Calculated properties

Formula & Space group & Theory & Remark & Result \\
\hline
Mn4AlC2As & P-6m2 & PBEsol & another spin order may be lower & magnetic moment per formula unit 6.34 μB \\
Ta$_{2}$KSe$_{6}$ & C2/m & r2SCAN & - & total spin moment 0.00 μB/formula unit \\
Nb$_{2}$Ba$_{2}$O$_{7}$ & Cmc2$_{1}$ & PBEsol & - & net magnetic moment 0.00 μB/formula unit \\
Pb$_{2}$OSe & P2$_{1}$/m & rev-vdW-DF2 & - & total spin moment per formula unit 0.00 μB \\
Tl3Fe2Mo2O13 & Cm & r²SCAN+U & - & magnetic moment 0.00 μB per formula unit \\
CrBa$_{2}$P$_{2}$ & Ibam & r²SCAN+rVV10 & - & net magnetic moment 0.00 μB/formula unit \\
AlCr$_{4}$Te$_{8}$ & F$\bar{4}$3m & HISS & - & magnetic moment 11.18 μB per formula unit \\
AlZnAsS & R3m & HSEsol & - & magnetic moment 0.00 μB/formula unit \\